formula & symmetry & case & method & remark & result \\
\hline
monoclinic copper zirconate & P21/c & (210) surface & r2SCAN+U+rVV10 & - & surface energy σ 1.26 J m-2 \\
NaBS2 & R-3c & - & r²SCAN & - & u_rms of Na along c at 298 K 0.193 Å; Na RMS displacement ⊥ c at 298 K 0.200 Å; u_rms of B along c at 298 K 0.147 Å; B RMS displacement ⊥ c at 298 K 0.136 Å; u_rms of S along c at 298 K 0.188 Å; S RMS displacement ⊥ c at 298 K 0.142 Å \\
tetragonal VCoAs & P4/nmm & - & N12 & - & volume per atom 12.5 Å³ per atom \\
orthorhombic BaAuInGa2 & Imm2 & - & r²SCAN & - & shear modulus 28.7 GPa; Young's modulus of elasticity 73.9 GPa; Poisson ratio 0.29; volumetric mass density 8.04 g/cm3; bulk modulus B 58.3 GPa; universal anisotropy 0.41 \\
hexagonal PdNb4Se8 & P63/mmc & - & r²SCAN & - & volume per atom 21.0 Å³ per atom \\
monoclinic TaGa2F8 & C2/m & - & rVV10 & - & lowest optical phonon frequency at Γ (imaginary shown as negative) -80.44 cm-1 \\
Ta2Pd3 & I4/mmm & (110) surface, 6.0 Å film & r2SCAN+SOC & - & near-Fermi-level density of states (DOS, window half-width ≈ 0.2 eV) 0.799 states/eV per atom \\
double perovskite Sr2YSbO6 & - & point defect Vac_{Y}, in the growth that favours it most & r2SCAN with HSE06 band edges & - & defect formation energy at the valence band maximum (q = +3) 1.64 eV; defect formation energy at the valence band maximum (q = +2) 2.76 eV; defect formation energy at the valence band maximum (q = +1) 3.75 eV; defect formation energy at the valence band maximum (q = 0) 5.07 eV; defect formation energy at the valence band maximum (q = -2) 7.76 eV; defect formation energy at the valence band maximum (q = -3) 9.56 eV \\
rhombohedral YBiO3 & R3c & - & r²SCAN & - & volumetric mass density 7.22 g/cm3; energy above the convex hull of competing phases 65 meV/atom; cohesive energy per atom 5.52 eV/atom \\
Cd6S2Se3Te & Cm & - & MACE-MPA-0 (machine-learned potential) & without LO-TO splitting & top zone-centre optical mode 238 cm-1 \\
monoclinic K3Bi3TeS2Se3 & Cm & - & LMBJ & doubtful & hole effective mass (harmonic mean over directions) 1.391 m_0 \\
Be0.933V0.067Te & F-43m & random alloy & HSE06 & - & calculated band gap 1.53 eV \\
TaNbS2Te2 & P3m1 & - & rev-vdW-DF2 & - & volume per atom 22.9 Å³ per atom \\
orthorhombic CoNi14Ga & Amm2 & - & r²SCAN & - & Co 3d projected DOS at the Fermi level (states/eV per Co atom) 1.20; Ni 3d projected DOS at the Fermi level (states/eV per Ni atom) 1.07; Ga 4s projected DOS at the Fermi level (states/eV per Ga atom) 0.10; Ga 4p projected DOS at the Fermi level (states/eV per Ga atom) 0.21 \\
hexagonal Y3NiAl3Sn2 & P-62m & Sn-119 Mossbauer data & r²SCAN & - & isomer shift (IS) at the Sn site relative to CaSnO3 or SnO2 1.81 mm/s; electric quadrupole splitting at the tin nucleus 1.31 mm/s; main component V_zz of the EFG tensor at Sn -15.8 ×10²¹ V/m²; Sn quadrupolar asymmetry parameter η_Q 0.00 \\
orthorhombic rubidium molybdenyl iodate & Pna21 & point defect Rb_{i} & DD-RSH-CAM & further charges may be stable & (0/+1) thermodynamic transition level above the valence band edge 4.05 eV; (0/+1) thermodynamic transition level below the conduction band edge 1.08 eV \\
tetragonal WRuCu & I4mm & on the lattice of NbRuCu & r²SCAN & - & near-Fermi-level density of states (DOS, window half-width ≈ 0.2 eV) 0.629 states/eV per atom; average v_F 2.622 10⁵ m/s; near-E_F spin polarization 22.12 %; C11 205.2 GPa; C12 237.8 GPa; C13 153.2 GPa \\
tetragonal CaSn4Te5 & I4/mmm & - & r2SCAN+SOC & The undoped crystal's own electrons and holes change the coefficient by 10 μV/K or more up to 10¹⁹ per cm³ at 600 K and up to 10¹⁹ at 900 K, and the second set's often at heavier doping and lower temperature too. Those values hang on the gap, and on giving electrons and holes the same relaxation time. r2SCAN usually makes a gap too narrow. HSE06 gives these bands a gap of 0.32 eV & thermopower of the undoped material at 300 K assuming DOS-proportional scattering 208 μV/K; thermopower of the undoped material at 600 K assuming DOS-proportional scattering 138 μV/K; thermopower of the undoped material at 900 K assuming DOS-proportional scattering 102 μV/K \\
RbMgAcBr6 & P-31c & - & r2SCAN+rVV10 & - & volume per atom 37.7 Å³ per atom \\
La3RhSi3 & C2/m & - & r²SCAN & - & volume per atom 23.8 Å³ per atom \\
trigonal BiPdTe & P3m1 & (0001) surface & RPBE & relaxed again to a volume 10% larger than its try's & oxygen adsorption energy calculated with the RPBE functional 1.36 eV; RPBE adsorption energy of OH 0.49 eV; ΔE(*O) − ΔE(*OH) (GGA-RPBE) 0.86 eV \\
orthorhombic TaWMo2 & Immm & - & r²SCAN & - & average atomic basin volume of tantalum from Bader analysis 14.7 Å³; average atomic basin volume of tungsten from Bader analysis 17.9 Å³; average atomic basin volume of molybdenum from Bader analysis 16.1 Å³ \\
monoclinic LiY3Si2O8F2 & C2/c & - & r²SCAN & - & average atomic basin volume of lithium from Bader analysis 3.6 Å³; average atomic basin volume of yttrium from Bader analysis 12.0 Å³; average atomic basin volume of silicon from Bader analysis 2.8 Å³; average atomic basin volume of oxygen from Bader analysis 14.6 Å³; average atomic basin volume of fluorine from Bader analysis 13.5 Å³ \\
orthorhombic Ag2ZnSiS4 & Pmn21 & point defect Li_{Zn} & HSE06 & - & (-1/0) thermodynamic transition level above the valence band edge 0.18 eV; (-1/0) thermodynamic transition level below the conduction band edge 2.36 eV \\
monoclinic Ga2Ge2Te7 & C2/m & - & PET-OMAD-S (machine-learned potential) & - & lowest optical phonon frequency at Γ (imaginary shown as negative) -33.83 cm-1 \\
CsAg2NbCl8 & P-1 & - & r2SCAN+rVV10 & - & E_hull 91 meV/atom; cohesive energy per atom 3.40 eV/atom; volumetric mass density 3.49 g/cm3 \\
orthorhombic indium monosulfide & Pnnm & -4.5% biaxial strain in the (010) plane & r²SCAN & - & low-frequency dielectric constant 15.8 \\
YAlTeO6 & P-31c & Te vacancy & r2SCAN with HSE06 band edges & - & (0/+1) thermodynamic transition level above the valence band edge 2.30 eV; (0/+1) thermodynamic transition level below the conduction band edge 3.34 eV; (-1/0) thermodynamic transition level above the valence band edge 2.42 eV; (-1/0) thermodynamic transition level below the conduction band edge 3.22 eV; (-2/-1) thermodynamic transition level above the valence band edge 3.02 eV; (-2/-1) thermodynamic transition level below the conduction band edge 2.61 eV \\
monoclinic Sb2STe2 & Cm & point defect Br_{S} (3-fold site), 1 in 6 & rev-vdW-DF2 & - & unit-cell edge length a 7.421 Å; lattice constant b 4.237 Å; c-axis lattice parameter 19.45 Å; mean dopant–neighbour distance over the 3 closest atoms 3.096 Å; atomic volume change ΔΩ/Ω_0 2.712 % \\
Sc2Ge2S7 & C2/m & - & MACE-MPA-0 (machine-learned potential) & without LO-TO splitting & top zone-centre optical mode 362 cm-1 \\
ordered Hf0.5Zr0.5O2 & P21 & point defect F_{O}, site 2a at 0.43 0.14 0.37 & r2SCAN with HSE06 band edges & - & PL FWHM (300 K, hole capture, initial charge 0) 0.59 eV \\
Ta3Os & Pm-3n & - & mBEEF & - & volume per atom 16.4 Å³ per atom \\